Simulation summary

| Compound | Symmetry | Method | Result |
|---|---|---|---|
| wolfram | - | DFT-PBEsol | unit-cell volume (2 atoms) 31.42 Å³; volume per atom 15.71 Å³ |
| C<sub>3</sub>H<sub>2</sub>K<sub>2</sub>O<sub>5</sub> | P2<sub>1</sub>/c | r²SCAN+rVV10 | unit cell volume 605.3 Å³; number of atoms in the cell 48 |